CuZn2V2O8 (P-1) / r2SCAN+U+rVV10 / unit-cell volume 155.0 Å³ / number of atoms in the cell 13
GeH2SI2 (Cmc21) / r2SCAN+rVV10 / conventional cell volume 691.7 Å³ / number of formula units Z 4
Rh₈Sn (I4/mmm) / PET-OMAD-S (machine-learned potential) / unit cell volume (Z = 2) 253.4 Å³
VAs3O9 (Cc) / PBE+U / volume of the unit cell (52 atoms) 860.6 Å³
ZrRhP (F4̄3m) / PET-OMat-S+D3(BJ) (machine-learned potential) / unit cell volume 207.4 Å³ / number of atoms in the cell 12
La4In2O (I4/mmm) / DFT (PBEsol) / conventional cell volume (14 atoms) 402.3 Å³
AlBN₂ (R3m) / DFT (PBEsol) / cell volume (hexagonal axes, Z = 3) 98.36 Å³ / volume per atom 8.196 Å³
Sn2HfTiO6 (Amm2) / DFT (r2SCAN) / unit cell volume 269.5 Å³ / number of formula units Z 2 / volume per atom 13.48 Å³
CrGeS₃ (R3̄) / r2SCAN+rVV10 / unit cell volume (hexagonal axes) 580.8 Å³ / number of formula units Z 6
Ga₄P₃As (P4̄m2) / PBE+D3 / conventional cell volume 172.3 Å³ / number of formula units Z 1
Sc4SeS3Cl4 (Fmm2) / r2SCAN+rVV10 / unit-cell volume 1123 Å³ / number of formula units Z 4 / volume per atom 23.39 Å³
Ag₂HgGeS₃Te (Cm) / SevenNet-0 (machine-learned potential) / volume of the unit cell (Z = 2) 416.7 Å³ / volume per atom 26.04 Å³
LaPt₂Au (P4/mmm) / vdW-DF3-opt1 / cell volume V (Z = 1) 76.75 Å³
Ba₃Ge₂C₆H₃ (P6̄m2) / DFT (r2SCAN) / unit cell volume 456.4 Å³ / number of formula units Z 2 / volume per atom 16.30 Å³
Zr₅Co₄Sb₅ (I4̄m2) / DFT (r2SCAN) / cell volume V (Z = 2) 549.6 Å³ / volume per atom 19.63 Å³
Mn₂FePdNi₂ (P4mm) / DFT (PBEsol) / cell volume (6 atoms) 73.74 Å³
Cu2GeSe2Te (Imm2) / hybrid DFT (HSE06) / volume of the unit cell 282.2 Å³ / number of formula units Z 2
Na₃Cu₂AuC₆ (C2/m) / PET-MAD-S 1.6 (machine-learned potential) / unit-cell volume 414.8 Å³ / number of atoms in the cell 24
La₃ZrSb₅ (P6₃/mcm) / DFT (PBE) / unit-cell volume 518.2 Å³ / number of formula units Z 2 / volume per atom 28.79 Å³
Ca4Bi2O (I4/mmm) / hybrid DFT (HSE06) / volume of the unit cell (Z = 2) 372.6 Å³
ZnNiAlO₄ (C2/c) / r2SCAN+U / unit cell volume (Z = 4) 269.4 Å³ / volume per atom 9.620 Å³
Hf₆CoGeSb (P6̄) / DFT (r2SCAN) / cell volume V (Z = 1) 176.8 Å³
ErS₂ (P2₁/c) / DFT (PBEsol) / unit cell volume (12 atoms) 225.1 Å³
Co2MnIn (Fm-3m) / PET-OMat-S (machine-learned potential) / unit cell volume (16 atoms) 212.7 Å³
NBrO₃ (Cm) / r2SCAN+D4 / unit cell volume 168.6 Å³ / number of formula units Z 2
Ag₂Ge₂Sb₂Se₅S (Pc) / DFT (r2SCAN) / unit-cell volume 610.3 Å³ / number of formula units Z 2
Zr3Nb3O3N7 (Cm) / SCAN / conventional cell volume 432.0 Å³ / number of atoms in the cell 32 / volume per atom 13.50 Å³
Pb₆SnO₈ (Fm3̄m) / PBEsol+D3(BJ) / volume of the unit cell 1039 Å³ / number of atoms in the cell 60
K2PbGe2Se4 (C2/m) / MACE-MPA-0 (machine-learned potential) / unit cell volume (Z = 2) 532.7 Å³ / volume per atom 29.59 Å³
La₃S₄ (I4̄3d) / revPBE+D3 / cell volume 636.4 Å³ / number of formula units Z 4
YIn₃O₆ (R3) / DFT (PBE) / cell volume (hexagonal axes) 409.4 Å³ / number of atoms in the cell 30
MnAu₄ (I4/m) / SevenNet-0 (machine-learned potential) (remark: doubtful: it relaxed to a cell whose proportions differ from the given one's by over 8%) / unit cell volume 173.3 Å³ / number of formula units Z 2